Task: estimate the r²SCAN with spin–orbit coupling result for FeCo6Ga (space group No. 187).
Answer: magnetic anisotropy constant 1.68 MJ/m³, magnetic anisotropy energy 0.13 meV per magnetic atom, magnetic anisotropy field 2.5 T, magnetic hardness parameter 0.85, bound on the energy product 581 kJ/m³ and spin magnetisation 1.71 T

Q: What does DFT-r2SCAN give for Pb2MgSSe2 (space group No. 44) (uniaxial strain ∥ [100]: +1.5%)?
A: The longest distance from S to its first shell of neighbours is 3.107 Å and the mean transverse strain is -0.417 %.

Task: estimate the DFT-r2SCAN result for BaZnGe (space group No. 194).
Answer: mean linear thermal expansion (100 K) 12.0 ppm/K, mean linear thermal expansion (200 K) 14.4 ppm/K, mean linear thermal expansion (300 K) 15.0 ppm/K, mean linear thermal expansion (400 K) 15.2 ppm/K, mean linear thermal expansion (500 K) 15.3 ppm/K and mean linear thermal expansion (700 K) 15.4 ppm/K

Q: What does DFT-HSE06 give for MgPbP2 (space group No. 122) (uniaxial [001] strain of +2.4%, laterally clamped)?
A: The computed band gap is 1.03 eV.

Task: estimate the DFT-r2SCAN result for PmPuO4 (space group No. 166).
Answer: mean electron mass 5.50 electron masses

Q: What does DFT-r2SCAN give for Y3RhIr2Al2Sn (space group No. 38)?
A: The states at the Fermi level is 0.57 per eV per atom.

Task: estimate the r²SCAN+U result for Cu2MgMn4(PO4)6 (space group No. 1).
Answer: mean Bader charge (Cu) 1.34 e, mean Bader charge (Mg) 1.78 e, mean Bader charge (Mn) 1.95 e, mean Bader charge (P) 3.89 e and mean Bader charge (O) -1.48 e

Q: What does DFT-r2SCAN give for TiGe4O10 (space group P-1)?
A: The hole self-trapping energy is 0.02 eV and the depth of the self-trapped hole's level is 0.71 eV.

Task: estimate the DFT-r2SCAN result for La2CuRhO6 (space group No. 148).
Answer: rms displacement along one axis at 298 K (La) 0.079 Å, rms displacement along one axis at 298 K (Cu) 0.065 Å, rms displacement along one axis at 298 K (Rh) 0.060 Å and rms displacement along one axis at 298 K (O) 0.100 Å

Q: What does DFT-r2SCAN give for Li8TaNb7O24 (space group No. 146)?
A: The electron Frohlich coupling is 4.05, the electron polaron binding is 363 meV, the hole Frohlich coupling is 4.35, the hole polaron binding is 392 meV and the mean longitudinal polar phonon is 85 meV.

Q: What does DFT-r2SCAN give for BaAg7F12 (space group Im-3)?
A: The volume is 15.4 Å³ per atom.

Task: estimate the r²SCAN+U result for MnGaRhO6 (space group No. 102).
Answer: electrons per atom (filled shells, Rh 4d) 6.7, band centre from the Fermi level (filled shells, Rh 4d) -3.91 eV, electrons per atom (filled shells, O 2p) 4.8 and band centre from the Fermi level (filled shells, O 2p) -3.37 eV